At the r2SCAN with HSE06 band edges level, a molybdenum substitutional on arsenic in AgAsMgO4 in I-4 (remark: further charges may be stable) shows a no. of unpaired e⁻ (charge +1) of 0.00 and a no. of unpaired e⁻ (charge 0) of 1.

At the r2SCAN level, CdCl2H2O2Zn in P3m1 shows an atomic volume of 14.0 Å3/atom.

According to r2SCAN, AlF4Rb in P4/mbm has a theoretical density of 3.81 g/cc, an E_compound − E_competing phases of -19 meV/atom and a cohesive energy of 4.96 eV per atom.

According to r2SCAN+rVV10 with HSE06 band edges, a selenium-on-germanium antisite in GeIn2Se in I-42d (in the growth environment that most promotes this defect) (remark: further charges may be stable) has a ΔEf(q = +2) with the Fermi energy at the VBM of -0.76 eV, a ΔEf(q = +1) with the Fermi energy at the VBM of -0.29 eV and a ΔEf(q = 0) with the Fermi energy at the VBM of 0.20 eV.

According to PBEsol, MgHg2Zn2S5 in Imm2 has a transverse acoustic velocity vT in polycrystalline form of 2.008 km s⁻¹ and a Debye temperature (elastic) of 239.2 K.

According to r2SCAN, elpasolite Cs2CuF6K has a Cs-projected mean phonon frequency of 66 cm^-1, a K-projected mean phonon frequency of 155 cm^-1, a Cu-projected mean phonon frequency of 281 cm^-1 and a F-projected mean phonon frequency of 254 cm^-1.

At the r2SCAN level, B36CCa2Si9 in Cm (calculated at 300 K) shows a frequency at which the normalised accumulated lattice thermal conductivity for 100 nm crystallites reaches 50% of 130 cm^-1 and a frequency at which the normalised accumulated lattice thermal conductivity for 100 nm crystallites reaches 90% of 280 cm^-1.

According to r2SCANh, Al4Ga11LuP16 in I-42m has a calculated band gap in the presence of spin-orbit coupling of 2.31 eV, a theoretical density of 3.86 g/cc and an E_compound − E_competing phases of 68 meV/atom.